Simulation summary

[r2SCAN+U] monoclinic BaZnNiF7 in P2_1/c: hole mass (along b) = 3.7 m_e, hole mass (at 9° from a) = 6.2 m_e, hole mass (at 9° from the normal to the ab plane) = 18 m_e
[r2SCAN] orthorhombic Y3Ge2S in Immm: field gradient Vzz (Ge) = 4.49 ×10²¹ V/m², field gradient's asymmetry (Ge) = 0.56, quadrupole coupling size (Ge) = 21.3 MHz, highest NQR line (Ge) = 3.45 MHz, field gradient Vzz (S) = 0.36 ×10²¹ V/m², field gradient's asymmetry (S) = 0.24
[PET-OMat-S (machine-learned potential)] tetragonal TiNb2CoCu6 in P4mm: formation energy = 0.02 eV per atom
[r2SCAN] hexagonal Ni5CuGe3 in P6_3/mcm: permittivity at 633 nm (ε1) = -0.04, permittivity at 633 nm (ε2) = 13
[r2SCAN] orthorhombic ordered AgGe0.5Si0.5S2 in Pmn2_1: field gradient Vzz (Ag) = 4.47 ×10²¹ V/m², field gradient's asymmetry (Ag) = 0.85, field gradient Vzz (Ge) = -8.54 ×10²¹ V/m², field gradient's asymmetry (Ge) = 0.47, quadrupole coupling size (Ge) = 40.5 MHz, highest NQR line (Ge) = 6.62 MHz
[HSE06] Ba2Zn2As2O in P63/mmc: calculated band gap = 1.21 eV
[r2SCAN+U] sarcopside-type Ni3(PO4)2: shear modulus = 63 GPa, Young's modulus = 160 GPa
[r2SCAN+rVV10 with HSE06 band edges] monoclinic AgInTeS in Cc, Ag on the In site, optimal growth conditions for forming the defect (remark: further charges may be stable): formation energy with Fermi level at valence band top (charge -1) = 1.70 eV, formation energy with Fermi level at valence band top (charge -2) = 2.62 eV
[r2SCAN+rVV10] orthorhombic Y2Te3 in Fddd: calculated band gap = 0.87 eV
[LDA] trigonal HfMoS3Te in P3m1, +1.6% (0001) biaxial strain: volume = 20.6 Å³ per atom
[r2SCAN] La6Pd13Zn4 in Im-3m: absorption of a small sphere in water (400 to 700 nm) = 17 μm²/μm³, absorption of a small sphere in water (700 to 1350 nm) = 5.2 μm²/μm³
[SevenNet-0 (machine-learned potential)] Sc2PdPt8Bi in Cm, close pair: interaction energy of the pair (negative for attraction) = -0.160 eV
[r2SCAN, harmonic] stannite Cu2CdSnSe4: top of the phonon spectrum by r2SCAN = 237 cm⁻¹, lowest phonon among the waves that double the cell (negative if imaginary) by r2SCAN = 39 cm⁻¹, ratio of the lowest phonon gap's upper edge to its lower (1 if there is no gap) by r2SCAN = 1.13, root-mean-square displacement of Sn along one axis at 0 K by r2SCAN = 0.0392 Å, mean frequency of Sn's vibrations by r2SCAN = 137 cm⁻¹, mean force constant of Sn by r2SCAN = 170 N/m
[r2SCAN shifted to the HSE06 gap] hexagonal LiBa2CuP2 in P-6m2: calculated onset above band gap = 0.67 eV, onset of direct absorption at 10 per μm = 2.02 eV, direct absorption at 589 nm = 14 per μm, efficiency of an ideal solar cell 0.5 μm thick by direct absorption = 15.4 %
[r2SCAN+rVV10] monoclinic MnZrTe3 in P2_1/m: electron mass (along b) = 0.44 m_e, electron mass (along [101]) = 0.66 m_e, electron mass (along [10−1]) = 1.3 m_e
[HSE06] orthorhombic ordered GaAs0.5Sb0.5 in Fdd2, chemically ordered, I-4 (remark: doubtful: it includes the strain energy of another functional's geometry): energy relative to the I-42d order = 0.004 meV/atom